crystal	space group	functional	result
ordered Cd0.5Hg0.5S0.5Se0.5	Cm	PET-OMAD-S (machine-learned potential)	unit cell volume (24 atoms) 640.5 Å³; volume per atom 26.69 Å³
AsPSe8Y2	I-4m2	PBEsol	cell volume V 664.5 Å³; number of atoms in the cell 24